First-principles data

Formula	Space group	Case	Method	Average volume per atom [Å³/atom]
Sc$_{4}$Zn$_{3}$Sn	R$\bar{3}$m	-	r2SCAN	19.4
Sc4TiVNi6	C2/m	at 15 GPa	r2SCAN+rVV10	13.3
MgHfAuZn	F-43m	-	MS2	17.5
Rb2SiF6	P63mc	-	r2SCAN	15.6